Ti3S5Te (P31m); r2SCAN+D3(BJ); unit-cell volume (Z = 1): 186.5 Å³; volume per atom: 20.73 Å³
Cu<sub>6</sub>PtGa (P4/mmm, #123); MACE-MPA-0 (machine-learned potential); unit-cell volume (Z = 1): 102.5 Å³; volume per atom: 12.81 Å³
thallium(III) fluoride (R-3c, #167); r2SCAN+rVV10; unit-cell volume (hexagonal axes): 361.2 Å³; number of formula units Z: 6
Ga<sub>32</sub>As<sub>8</sub>P<sub>23</sub>N (C222, #21); r2SCANh; unit-cell volume (128 atoms): 2610 Å³